First-principles data

Ge2SbGaTe5 in P3m1 was studied in vdW-DF-C09, where its cell volume V equals 255.3 Å³, its number of formula units Z equals 1 and its volume per atom equals 28.37 Å³.
Within DFT (r2SCAN), Fe9Co2Ni in P4/mmm, tetragonal is found to have a cell volume V of 138.2 Å³, a number of formula units Z of 1 and a volume per atom of 11.52 Å³.
Hf2Nb2C3As2 in R-3m was studied in DFT (r2SCAN), where its cell volume V (hexagonal axes) equals 387.7 Å³ and its number of atoms in the cell equals 27.
Within r2SCAN+rVV10, Hf3O in R-3c, rhombohedral is found to have a cell volume V (hexagonal axes, Z = 6) of 407.3 Å³.
Within PET-OMAD-S (machine-learned potential), GaNbO4 in I-4, tetragonal is found to have a cell volume V of 300.0 Å³ and a number of atoms in the cell of 12.
Ga2SeS in P3m1 was studied in PBE+D3(BJ), where its cell volume V equals 183.0 Å³ and its number of formula units Z equals 2.
Within PET-MAD-S 1.6 (machine-learned potential), NaLiZnS2 in I-4m2, tetragonal is found to have a cell volume V (10 atoms) of 187.7 Å³.
CsKCuBrCl6 in P42/mmc was studied in DFT (r2SCAN), where its cell volume V equals 593.9 Å³ and its number of formula units Z equals 2.
In2V2O7 in C2/m, monoclinic was studied in r2SCANh, where its cell volume V equals 290.4 Å³ and its number of formula units Z equals 2.
LaP3O9 in C2221, orthorhombic was studied in hybrid DFT (HSE06), where its cell volume V equals 734.8 Å³, its number of formula units Z equals 4 and its volume per atom equals 14.13 Å³.
YPd2P2 in I4/mmm, tetragonal was studied in DFT (r2SCAN), where its cell volume V equals 164.5 Å³ and its number of atoms in the cell equals 10.
KSn(OH)3 in R3, rhombohedral was studied in r2SCAN+rVV10, where its cell volume V (hexagonal axes) equals 415.7 Å³ and its number of atoms in the cell equals 24.